DFT results

tetragonal CsBa₃HfTa₂O₉(BO₃) (P4bm, No. 100) by r²SCAN -> magnetic moment per atom 0.00 μB per atom
cubic Lu₂MnS₄ (Fd3̄m, No. 227) by r2SCAN shifted to the HSE06 gap -> α_direct at λ = 589 nm 0.00 per μm, theoretical maximum power conversion efficiency of a 0.5 μm thick solar cell from direct absorption 4.1 %
TlTcCl4 (P-1) by r2SCAN+rVV10 -> average net Bader charge per Tl atom 0.77 e, average net Bader charge per Tc atom 1.28 e, average net Bader charge per Cl atom -0.51 e
tetragonal Cu₂PdSnSe₄ (I4̄2m, No. 121) by r²SCAN -> free-carrier plasma frequency 3.22 eV, root mean square (RMS) electron velocity on the Fermi surface 3.63 ×10⁵ m/s, bulk resistivity × electron mean free path 18.6 ×10⁻¹⁶ Ω m², minimum plasma energy ħω_p 3.12 eV, max. plasma freq. 3.43 eV, ρλ product along the best axis 17.1 ×10⁻¹⁶ Ω m²
Zr4TiRh5 (P4/mmm) by r²SCAN -> per-atom electron population of the occupied Zr(4d) states 2.9, barycentre of the filled part of the Zr 4d band referenced to the Fermi energy -2.87 eV, per-atom electron population of the occupied Ti(3d) states 2.7, barycentre of the filled part of the Ti 3d band referenced to the Fermi energy -2.80 eV, per-atom electron population of the occupied Rh(4d) states 8.3, barycentre of the filled part of the Rh 4d band referenced to the Fermi energy -3.28 eV
hexagonal Li₂Sb (P6̄2c, No. 190) by r²SCAN -> theoretical energy gap 0.00 eV
SbAsO4 (C2/c) by HSE06 -> theoretical energy gap 3.97 eV
tetragonal Tl₉CmTe₆ (I4/m, No. 87) by r2SCAN+rVV10 -> convex hull distance ΔE_hull 0.0 meV/atom, energy of cohesion 3.08 eV per atom, density ρ 9.09 g/cm³, M_tot 0.00 μB per formula unit, ΔEf with SOC -0.492 eV per atom
tetragonal La₂Pt₂CuAuZn₄ (P4̄m2, No. 115), uniaxially strained by +0.75% along [110] by r²SCAN -> theoretical energy gap 0.00 eV
tetragonal NaCuMgSnSe₄ (I4̄, No. 82) by PBEsol -> volume per atom 26.3 Å³ per atom
tetragonal BaLa₄Cu₄FeO₁₃ (P4/m, No. 83) by HSE06 -> largest sphere-integrated Fe moment magnitude 3.92 Bohr magnetons, largest sphere-integrated Cu moment magnitude 0.66 Bohr magnetons
tetragonal La₂YSb₂ (P4/mbm, No. 127) by r2SCAN+rVV10 -> rigidity modulus 32.6 GPa, Young's modulus 83.0 GPa, Poisson's ratio ν 0.27, density ρ 6.44 g/cm³, bulk modulus of elasticity 61.1 GPa, Ranganathan–Ostoja-Starzewski anisotropy index 0.50